HfZrZn₂ (P4mm) was studied in HSE06 hybrid DFT, where its density of states within about 0.2 eV of the Fermi level equals 0.582 states/eV per atom and its mean Fermi velocity equals 4.139 10⁵ m/s.

LiBSnO₄ (I4̄) was studied in G0W0+BSE, where its binding energy of the lowest direct exciton equals 0.719 eV, its energy of the lowest bright exciton equals 5.601 eV and its refractive index at 589 nm with excitons equals 1.781.

Within r2SCAN meta-GGA, Ca₂Pd₂Ag(011) surface (Immm) (top layer Ca, then Pd) is found to have a tensile surface stress averaged over directions of 0.8 N/m.

Within r2SCAN meta-GGA, Ag3(SO4)F (P-43m) is found to have a gap slope with pressure of -6.3 meV/GPa, a computed gap slope with log volume of 0.47 eV, a computed least direct gap slope with log volume of -0.53 eV and a hydrostatic bulk modulus of 74.0 GPa.

chalcopyrite CuBSe₂(110) surface (I4̄2d) (top layer Se, then CuB, from the bulk band edges) was studied in r2SCAN meta-GGA, where its surface ionization energy equals 4.89 eV.

Sr₂IrO₅ (Pna2₁) was studied in r2SCAN meta-GGA, where its largest atomic moment equals 1.04 μB, its magnetisation equals 0.00 T and its lead of parallel spins over the best other order equals -32 meV per magnetic atom.

an a-AlSmO₃ gate dielectric on GaN was studied in r²SCAN with hybrid band edges (remark: a learned potential made the glass; this method failed a lab check: barrier for electrons; 4f levels left out), where its electron barrier equals 1.905 eV.

Within GW (G0W0 from HSE06), In₄AsSb₃ (I4̄2m) (in the Ga₄AsSb₃ lattice) is found to have a computed band gap of 1.32 eV.

Within r²SCAN+rVV10, InTa₂Se₄ (Imm2) is found to have an interband ε2 (0.5 eV) of 4.9, an interband ε2 (0.75 eV) of 6.8, an interband ε2 (1 eV) of 3.7, an interband ε2 (1.25 eV) of 3.9, an interband ε2 (1.5 eV) of 3.1 and an interband ε2 (2 eV) of 6.0.

A Li interstitial in PdSeO₃ (C2/m) (chemical potential limit: equilibrium with host decomposition phases) was studied in r²SCAN+rVV10 with HSE06 band edges (remark: further charges may be stable), where its formation energy with Fermi level at valence band top (charge +1) equals 0.16 eV.

Within r²SCAN+rVV10, Tl2TiCl5F (I4mm) is found to have a field gradient Vzz (F) of 3.00 ×10²¹ V/m² and a field gradient's asymmetry (F) of 0.00.

Within r²SCAN+U, CoB₄O₇ (Cmcm) (temperature: 300 K) is found to have a cubic forces at classical thermal displacements percent of harmonic of 10, a four phonon percent of heat carrying phonons scattering of 4 and a tunnelling percent of conductivity of 3.

Within r2SCAN meta-GGA, Na₃CrZr₂S₆ (C2/m) is found to have a site moments (Cr) of 3.30 μB and a site moments (Zr) of -0.17 μB.

Within r²SCAN with HSE06 band edges, a H interstitial in BaGe₂P₂ (P4₂mc) (in the growth limit that most favours this defect) is found to have a formation energy with Fermi level in mid gap of 1.35 eV.

Within r2SCAN meta-GGA, 36H-SiC (P3m1) is found to have a magnetic moment of 0.00 μB per atom.

CsScVI₆ (P312) was studied in r²SCAN+U+rVV10, where its band centre from the valence band top (filled shells, I 5p) equals -2.11 eV.